Calculated properties

| crystal | symmetry | functional | result |
|---|---|---|---|
| Ag2CuTaS4 | Pmn21 | r2SCAN meta-GGA | electron density-of-states effective mass 2.1 m_e; NC (300 K) 7.7e+19 cm⁻³; energy of the next conduction band above the lowest one 0.00 eV; hole effective mass 1.4 m_e; density of states effective mass of holes 1.4 m_e; effective valence band density of states (300 K) 4e+19 cm⁻³ |
| RuScSr₂O₆ | Fm-3m, No. 225 | r2SCAN meta-GGA | electron density-of-states effective mass 1.6 m_e; NC (300 K) 5.3e+19 cm⁻³; splitting between the lowest CB and the next like-spin CB 0.68 eV; hole effective mass 1.9 m_e; density of states effective mass of holes 3.2 m_e; effective valence band density of states (300 K) 1.4e+20 cm⁻³ |
| CaV4O4(PO4)4 | P-1 | r2SCAN+U | electron density-of-states effective mass 5.7 m_e; NC (300 K) 3.4e+20 cm⁻³; splitting between the lowest CB and the next like-spin CB 0.00 eV; ΔE from CBM to opposite-spin CBM 0.12 eV; hole effective mass 16 m_e; density of states effective mass of holes 10 m_e |
| ZrSr₂O₂S₂ | I4/mmm, No. 139 | r2SCAN meta-GGA | electron density-of-states effective mass 2.0 m_e; NC (300 K) 7.1e+19 cm⁻³; energy of the next conduction band above the lowest one 0.00 eV; hole effective mass 0.88 m_e; density of states effective mass of holes 1.7 m_e; effective valence band density of states (300 K) 5.4e+19 cm⁻³ |
| Rb2Ce2NpS6 | C2/m | r2SCAN+rVV10 | electron density-of-states effective mass 15 m_e; NC (300 K) 1.4e+21 cm⁻³; splitting between the lowest CB and the next like-spin CB 0.00 eV; ΔE from CBM to opposite-spin CBM 0.70 eV; hole effective mass 28 m_e; density of states effective mass of holes 10 m_e |
| PuSrK₂F₈ | I-4m2, No. 119 | r2SCAN meta-GGA | electron density-of-states effective mass 28 m_e; NC (300 K) 3.6e+21 cm⁻³; splitting between the lowest CB and the next like-spin CB 0.00 eV; ΔE from CBM to opposite-spin CBM 1.10 eV; hole effective mass 35 m_e; density of states effective mass of holes 15 m_e |
| CsAs₄F₁₃ | I-4, No. 82 | r2SCAN meta-GGA | electron density-of-states effective mass 3.8 m_e; NC (300 K) 1.9e+20 cm⁻³; energy of the next conduction band above the lowest one 0.43 eV; hole effective mass 8.1 m_e; density of states effective mass of holes 7.3 m_e; effective valence band density of states (300 K) 5e+20 cm⁻³ |
| PuPb₃Na₂S₆ | C2/m, No. 12 | r2SCAN+rVV10 | electron density-of-states effective mass 9.6 m_e; NC (300 K) 7.4e+20 cm⁻³; splitting between the lowest CB and the next like-spin CB 0.16 eV; hole effective mass 0.85 m_e; density of states effective mass of holes 1.4 m_e; effective valence band density of states (300 K) 4e+19 cm⁻³ |
| LiNaGe₂Cl₆ | R3, No. 146 | r2SCAN+rVV10 | electron density-of-states effective mass 5.2 m_e; NC (300 K) 3e+20 cm⁻³; energy of the next conduction band above the lowest one 0.00 eV; hole effective mass 1.6 m_e; density of states effective mass of holes 1.5 m_e; effective valence band density of states (300 K) 4.5e+19 cm⁻³ |
| C₂H₆O₂N₄ | P2₁/c, No. 14 | r2SCAN+rVV10 | electron density-of-states effective mass 2.7 m_e; NC (300 K) 1.1e+20 cm⁻³; energy of the next conduction band above the lowest one 0.00 eV; hole effective mass 3.4 m_e; density of states effective mass of holes 4.0 m_e; effective valence band density of states (300 K) 2e+20 cm⁻³ |
| NaH₂PO₄·H₂O | Pna2₁, No. 33 | r2SCAN meta-GGA | electron density-of-states effective mass 0.53 m_e; NC (300 K) 9.7e+18 cm⁻³; energy of the next conduction band above the lowest one 2.29 eV; hole effective mass 16 m_e; density of states effective mass of holes 15 m_e; effective valence band density of states (300 K) 1.5e+21 cm⁻³ |
| Co(NH₃)₃(CN)₃ | R-3, No. 148 | r2SCAN+rVV10 | electron density-of-states effective mass 23 m_e; NC (300 K) 2.7e+21 cm⁻³; energy of the next conduction band above the lowest one 0.00 eV; splitting of the top two valence bands 0.00 eV |